DFT results

| Compound | Space group | Method | Energy ħω_pl of the lowest plasma resonance (highest-conductivity or mean polarisation) [eV] |
|---|---|---|---|
| Ca3ZnAl | Cmcm | r2SCAN, for the best-conducting or the mean polarisation | 11.13 |